When In5GaSe8 (I-4) is calculated with MACE-MPA-0 (machine-learned potential), the cell volume is 779.1 Å³ and the number of atoms in the cell is 28.

When Sn2ZrNbO6 (R3m) is calculated with r2SCAN, the cell volume (hexagonal axes, Z = 3) is 426.8 Å³ and the volume per atom is 14.23 Å³.

We ran BLYP on Tl2Hg3Te4 (C2/c) (remark: it relaxed far from the starting structure) and found that its cell volume (36 atoms) is 2000 Å³ and its volume per atom is 55.56 Å³.

When SiSH2 (P4/mmm) is calculated with PET-OMAD-S (machine-learned potential), the cell volume (4 atoms) is 49.26 Å³.

We ran r2SCAN on perovskite ErNiO3 (Pnma) and found that its cell volume (20 atoms) is 205.8 Å³.

We ran PBEsol on Ag5RhPt2 (P3m1) and found that its cell volume (8 atoms) is 125.5 Å³.

We ran HSE06 on MnPd2PtO6 (Cmmm) and found that its cell volume (Z = 2) is 221.2 Å³.

When GaN (P63/mmc) is calculated with GFN1-xTB (tight binding), the cell volume is 51.13 Å³ and the number of atoms in the cell is 4.

When In4Ga2AlP7 (R3m) is calculated with GFN1-xTB (tight binding), the cell volume (hexagonal axes, 42 atoms) is 1020 Å³.

We ran HSE06 on InGa2Te3 (C2/m) and found that its cell volume (24 atoms) is 847.7 Å³.

When FrNa2AsSe4 (I-42m) is calculated with PBEsol, the cell volume (16 atoms) is 511.9 Å³.

When Li3Ag2Al5S10 (I-4) is calculated with r2SCANh, the cell volume is 1628 Å³, the number of formula units Z is 4 and the volume per atom is 20.35 Å³.

When PdAuAg2In6 (P2) is calculated with MACE-MPA-0 (machine-learned potential), the cell volume is 233.9 Å³, the number of formula units Z is 1 and the volume per atom is 23.39 Å³.

When ScAsTe (P4/nmm) is calculated with SCAN+rVV10, the cell volume is 131.4 Å³ and the number of formula units Z is 2.

We ran r2SCAN on ScMo3C3 (Pm-3m) and found that its cell volume (7 atoms) is 81.55 Å³.

We ran PBEsol on CdHgZn3S3Te2 (Cm) and found that its cell volume is 490.5 Å³ and its number of formula units Z is 2.

We ran r2SCAN on Ba2DyTaO6 (I4/m) and found that its cell volume is 301.8 Å³ and its number of atoms in the cell is 20.

We ran PBEsol on AlIn3N4 (Pm-3m) and found that its cell volume is 93.56 Å³ and its number of formula units Z is 1.

We ran HSE06 on LiBaZnF6 (P312) and found that its cell volume is 133.3 Å³ and its number of atoms in the cell is 9.

We ran MS2 on Al2NP (Pmn21) and found that its cell volume is 116.6 Å³ and its number of atoms in the cell is 8.

When antifluorite Li2Se (Fm-3m) is calculated with PBEsol, the cell volume (Z = 4) is 210.4 Å³ and the volume per atom is 17.53 Å³.

We ran PET-OMat-S (machine-learned potential) on MgHgS2 (I-42d) and found that its cell volume (16 atoms) is 398.5 Å³ and its volume per atom is 24.90 Å³.

We ran PBEsol on HfVGa (P4/nmm) and found that its cell volume (6 atoms) is 98.10 Å³ and its volume per atom is 16.35 Å³.

We ran MACE-MPA-0 (machine-learned potential) on CeAl2Ge2 (P-3m1) and found that its cell volume is 108.9 Å³ and its number of formula units Z is 1.